DFT results

crystal & symmetry & functional & result \\
\hline
CuAgIn2 & Imm2 & r2SCAN meta-GGA & Cu 3d projected DOS at the Fermi level (states/eV per Cu atom) 0.084; Ag 4d projected DOS at the Fermi level (states/eV per Ag atom) 0.043; In 5s projected DOS at the Fermi level (states/eV per In atom) 0.10; In 5p projected DOS at the Fermi level (states/eV per In atom) 0.32 \\
ScV$_2$Ru$_5$B$_2$ & Cmmm, orthorhombic & r2SCAN meta-GGA & Sc 3d projected DOS at the Fermi level (states/eV per Sc atom) 0.27; V 3d projected DOS at the Fermi level (states/eV per V atom) 0.54; Ru 4d projected DOS at the Fermi level (states/eV per Ru atom) 0.58; B 2p projected DOS at the Fermi level (states/eV per B atom) 0.13 \\
ordered NbSe$_{1.5}$S$_{0.5}$ & P$\bar{6}$m2, hexagonal & r²SCAN+rVV10 & Nb 4d projected DOS at the Fermi level (states/eV per Nb atom) 0.74; Se 4p projected DOS at the Fermi level (states/eV per Se atom) 0.079; S 3p projected DOS at the Fermi level (states/eV per S atom) 0.17 \\
Sc$_2$Pt$_3$Cu$_4$ & C2/m, monoclinic & r2SCAN meta-GGA & Sc 3d projected DOS at the Fermi level (states/eV per Sc atom) 0.59; Pt 5d projected DOS at the Fermi level (states/eV per Pt atom) 0.23; Cu 3d projected DOS at the Fermi level (states/eV per Cu atom) 0.10 \\
ordered PdGe$_{0.25}$Si$_{0.75}$ & Pm, monoclinic & r2SCAN meta-GGA & Pd 4d projected DOS at the Fermi level (states/eV per Pd atom) 0.16; Ge 4s projected DOS at the Fermi level (states/eV per Ge atom) 0.072; Ge 4p projected DOS at the Fermi level (states/eV per Ge atom) 0.25; Si 3p projected DOS at the Fermi level (states/eV per Si atom) 0.24 \\
ω-iron & P6/mmm, hexagonal & r2SCAN meta-GGA & Fe 3d projected DOS at the Fermi level (states/eV per Fe atom) 0.55 \\
MgZr6Zn23 & Fm-3m & r2SCAN meta-GGA & Zr 4d projected DOS at the Fermi level (states/eV per Zr atom) 0.76; Zn 3d projected DOS at the Fermi level (states/eV per Zn atom) 0.008 \\
Y$_2$Fe$_3$Al$_9$ & Cmcm, orthorhombic & r2SCAN meta-GGA & Y 4d projected DOS at the Fermi level (states/eV per Y atom) 0.54; Fe 3d projected DOS at the Fermi level (states/eV per Fe atom) 1.10; Al 3p projected DOS at the Fermi level (states/eV per Al atom) 0.19 \\
Ba3CaB24 & P4/mmm & r2SCAN meta-GGA & Ba 5d projected DOS at the Fermi level (states/eV per Ba atom) 0.021; Ca 3d projected DOS at the Fermi level (states/eV per Ca atom) 0.014; B 2p projected DOS at the Fermi level (states/eV per B atom) 0.010 \\
Y$_6$BiSb$_2$Te$_3$ & C2/m, monoclinic & r²SCAN+rVV10 & Te 5p projected DOS at the Fermi level (states/eV per Te atom) 0.076 \\
Yb$_2$Ni$_{21}$B$_6$ & Fm$\bar{3}$m, cubic & r2SCAN meta-GGA & Yb 5d projected DOS at the Fermi level (states/eV per Yb atom) 0.20; Yb 4f projected DOS at the Fermi level (states/eV per Yb atom) 4.12; Ni 3d projected DOS at the Fermi level (states/eV per Ni atom) 0.64; B 2p projected DOS at the Fermi level (states/eV per B atom) 0.17 \\
Ti2FeGa3 & P63/mmc & r2SCAN meta-GGA & Ti 3d projected DOS at the Fermi level (states/eV per Ti atom) 1.25; Fe 3d projected DOS at the Fermi level (states/eV per Fe atom) 0.83; Ga 4s projected DOS at the Fermi level (states/eV per Ga atom) 0.015; Ga 4p projected DOS at the Fermi level (states/eV per Ga atom) 0.095 \\
Y$_6$AgSe$_5$ & C2/m, monoclinic & r2SCAN meta-GGA & Ag 4d projected DOS at the Fermi level (states/eV per Ag atom) 0.037; Y 4d projected DOS at the Fermi level (states/eV per Y atom) 0.59; Se 4p projected DOS at the Fermi level (states/eV per Se atom) 0.073 \\
YIr$_2$ & P6$_3$/mmc, hexagonal & r2SCAN meta-GGA & Y 4d projected DOS at the Fermi level (states/eV per Y atom) 0.20; Ir 5d projected DOS at the Fermi level (states/eV per Ir atom) 0.19 \\
Ta$_4$GaGe & P4/mcc, tetragonal & r2SCAN meta-GGA & Ta 5d projected DOS at the Fermi level (states/eV per Ta atom) 0.61; Ga 4s projected DOS at the Fermi level (states/eV per Ga atom) 0.009; Ga 4p projected DOS at the Fermi level (states/eV per Ga atom) 0.041; Ge 4s projected DOS at the Fermi level (states/eV per Ge atom) 0.004; Ge 4p projected DOS at the Fermi level (states/eV per Ge atom) 0.039 \\
Ba2Rh3PtSn4 & P-4m2 & r2SCAN meta-GGA & Ba 5d projected DOS at the Fermi level (states/eV per Ba atom) 0.56; Rh 4d projected DOS at the Fermi level (states/eV per Rh atom) 0.78; Pt 5d projected DOS at the Fermi level (states/eV per Pt atom) 0.47; Sn 5s projected DOS at the Fermi level (states/eV per Sn atom) 0.065; Sn 5p projected DOS at the Fermi level (states/eV per Sn atom) 0.58 \\